Calculated properties

c-BN
functional: r²SCAN
hydrostatic piezoelectric strain constant: 0.0 pC/N
largest shear piezoelectric strain constant: 2.1 pC/N
highest piezoelectric coupling k² for thickness-shear vibration: 3.1 %